Computed values

With r2SCAN, we obtain for Y2Ni2Pt5Cu (P4/mbm) a Bader volume averaged over Y sites of 13.3 Å3, a Bader volume averaged over Ni sites of 11.1 Å3, a Bader volume averaged over Pt sites of 19.9 Å3 and a Bader volume averaged over Cu sites of 12.6 Å3.
Calculations on ScRhCuAu (No. 47) with r2SCAN yield a Bader volume averaged over Sc sites of 9.6 Å3, a Bader volume averaged over Rh sites of 18.3 Å3, a Bader volume averaged over Cu sites of 12.7 Å3 and a Bader volume averaged over Au sites of 20.3 Å3.
Calculations on Nb4InGaB2 (No. 187) with r2SCAN yield a Bader volume averaged over Nb sites of 14.6 Å3, a Bader volume averaged over In sites of 23.6 Å3, a Bader volume averaged over Ga sites of 20.1 Å3 and a Bader volume averaged over B sites of 12.1 Å3.
With r2SCAN, we obtain for Zn2Te3O7(TeO3) (No. 62) a Bader volume averaged over Zn sites of 8.9 Å3, a Bader volume averaged over Te sites of 18.4 Å3 and a Bader volume averaged over O sites of 14.4 Å3.
With r2SCAN+rVV10, we obtain for RbFePuS3 (No. 11) a Bader volume averaged over Rb sites of 27.4 Å3, a Bader volume averaged over Fe sites of 12.6 Å3, a Bader volume averaged over Pu sites of 20.0 Å3 and a Bader volume averaged over S sites of 31.4 Å3.
Calculations on Ba3SiO (No. 12) with r2SCAN+rVV10 yield a Bader volume averaged over Ba sites of 40.3 Å3, a Bader volume averaged over Si sites of 40.5 Å3 and a Bader volume averaged over O sites of 18.6 Å3.
Calculations on Bi2NiTeO8 (No. 65) with r2SCAN+U yield a Bader volume averaged over Bi sites of 14.9 Å3, a Bader volume averaged over Ni sites of 10.3 Å3, a Bader volume averaged over Te sites of 9.0 Å3 and a Bader volume averaged over O sites of 13.7 Å3.
Calculations on NaCl-type thulium monobismuthide with r2SCAN+rVV10 yield a Bader volume averaged over Tm sites of 17.5 Å3 and a Bader volume averaged over Bi sites of 42.0 Å3.
Calculations on MgBi (No. 19) with r2SCAN+rVV10 yield a Bader volume averaged over Mg sites of 8.6 Å3 and a Bader volume averaged over Bi sites of 50.8 Å3.
With r2SCAN, we obtain for PdPt3Si4 (No. 6) a Bader volume averaged over Pd sites of 16.5 Å3, a Bader volume averaged over Pt sites of 19.8 Å3 and a Bader volume averaged over Si sites of 11.0 Å3.
With r2SCAN+rVV10, we obtain for KTlNbCl6 (No. 163) a Bader volume averaged over K sites of 21.9 Å3, a Bader volume averaged over Tl sites of 33.4 Å3, a Bader volume averaged over Nb sites of 12.1 Å3 and a Bader volume averaged over Cl sites of 32.8 Å3.
With r2SCAN, we obtain for SrB2O4 (strontium metaborate) (No. 60) a Bader volume averaged over Sr sites of 16.7 Å3, a Bader volume averaged over B sites of 1.6 Å3 and a Bader volume averaged over O sites of 16.5 Å3.
With r2SCAN+U, we obtain for Rb3Mn2Cl2F5 (No. 139) a Bader volume averaged over Rb sites of 23.9 Å3, a Bader volume averaged over Mn sites of 10.4 Å3, a Bader volume averaged over Cl sites of 32.3 Å3 and a Bader volume averaged over F sites of 14.9 Å3.
Calculations on CeTcAsN (No. 129) with r2SCAN yield a Bader volume averaged over Ce sites of 17.7 Å3, a Bader volume averaged over Tc sites of 17.6 Å3, a Bader volume averaged over As sites of 21.9 Å3 and a Bader volume averaged over N sites of 12.7 Å3.
With r2SCAN+U+rVV10, we obtain for CsMgTiI6 (No. 5) a Bader volume averaged over Cs sites of 40.6 Å3, a Bader volume averaged over Mg sites of 6.5 Å3, a Bader volume averaged over Ti sites of 11.7 Å3 and a Bader volume averaged over I sites of 50.5 Å3.
With r2SCAN, we obtain for K3TlSc2O6 (C2/m) a Bader volume averaged over K sites of 17.1 Å3, a Bader volume averaged over Tl sites of 16.3 Å3, a Bader volume averaged over Sc sites of 8.6 Å3 and a Bader volume averaged over O sites of 14.5 Å3.
Calculations on V6PtSn (No. 200) with r2SCAN yield a Bader volume averaged over V sites of 11.9 Å3, a Bader volume averaged over Pt sites of 23.2 Å3 and a Bader volume averaged over Sn sites of 22.1 Å3.
Calculations on CoSn (No. 194) with r2SCAN yield a Bader volume averaged over Co sites of 14.1 Å3 and a Bader volume averaged over Sn sites of 20.5 Å3.
Calculations on C5H11NO5 (No. 9) with r2SCAN+rVV10 yield a Bader volume averaged over C sites of 6.8 Å3, a Bader volume averaged over H sites of 3.9 Å3, a Bader volume averaged over O sites of 17.4 Å3 and a Bader volume averaged over N sites of 10.3 Å3.
With r2SCAN+rVV10, we obtain for Sn7TeBr12 (No. 148) a Bader volume averaged over Sn sites of 24.2 Å3, a Bader volume averaged over Te sites of 37.6 Å3 and a Bader volume averaged over Br sites of 40.9 Å3.
Calculations on Ti4NbZn3 (No. 47) with r2SCAN yield a Bader volume averaged over Ti sites of 12.3 Å3, a Bader volume averaged over Nb sites of 21.6 Å3 and a Bader volume averaged over Zn sites of 18.9 Å3.
With r2SCAN, we obtain for Sr2Pd4Sn3Bi (No. 115) a Bader volume averaged over Sr sites of 20.0 Å3, a Bader volume averaged over Pd sites of 24.3 Å3, a Bader volume averaged over Sn sites of 24.7 Å3 and a Bader volume averaged over Bi sites of 28.0 Å3.
Calculations on Pt5CuSi (P4/mmm) with r2SCAN yield a Bader volume averaged over Pt sites of 17.5 Å3, a Bader volume averaged over Cu sites of 10.3 Å3 and a Bader volume averaged over Si sites of 7.1 Å3.
Calculations on Mn(N2H5)2(SO4)2 (manganese hydrazinium sulfate) (No. 2) with r2SCAN+U+rVV10 yield a Bader volume averaged over Mn sites of 10.2 Å3, a Bader volume averaged over N sites of 11.5 Å3, a Bader volume averaged over H sites of 2.5 Å3, a Bader volume averaged over S sites of 3.6 Å3 and a Bader volume averaged over O sites of 15.8 Å3.
With r2SCAN, we obtain for CaRh6Ge3Si (No. 187) a Bader volume averaged over Ca sites of 12.7 Å3, a Bader volume averaged over Rh sites of 16.8 Å3, a Bader volume averaged over Ge sites of 14.4 Å3 and a Bader volume averaged over Si sites of 9.3 Å3.
With r2SCAN, we obtain for YMg3Zn8 (No. 156) a Bader volume averaged over Y sites of 16.3 Å3, a Bader volume averaged over Mg sites of 6.9 Å3 and a Bader volume averaged over Zn sites of 20.6 Å3.
Calculations on Sc2TiSnN (No. 123) with r2SCAN yield a Bader volume averaged over Sc sites of 11.3 Å3, a Bader volume averaged over Ti sites of 12.9 Å3, a Bader volume averaged over Sn sites of 34.5 Å3 and a Bader volume averaged over N sites of 13.8 Å3.
Calculations on La2Co2Zn2C (C2/m) with r2SCAN yield a Bader volume averaged over La sites of 22.6 Å3, a Bader volume averaged over Co sites of 15.9 Å3, a Bader volume averaged over Zn sites of 19.8 Å3 and a Bader volume averaged over C sites of 13.4 Å3.
Calculations on HfAg2Zn3 (No. 123) with r2SCAN yield a Bader volume averaged over Hf sites of 16.6 Å3, a Bader volume averaged over Ag sites of 18.0 Å3 and a Bader volume averaged over Zn sites of 15.0 Å3.
Calculations on Ti2VO5 (No. 15) with r2SCAN+U yield a Bader volume averaged over Ti sites of 7.1 Å3, a Bader volume averaged over V sites of 9.2 Å3 and a Bader volume averaged over O sites of 12.4 Å3.
With r2SCAN, we obtain for Au4InSi (No. 2) a Bader volume averaged over Au sites of 21.8 Å3, a Bader volume averaged over In sites of 18.1 Å3 and a Bader volume averaged over Si sites of 12.3 Å3.
Calculations on FrAmS2 (No. 166) with r2SCAN+rVV10 yield a Bader volume averaged over Fr sites of 39.7 Å3, a Bader volume averaged over Am sites of 20.7 Å3 and a Bader volume averaged over S sites of 31.5 Å3.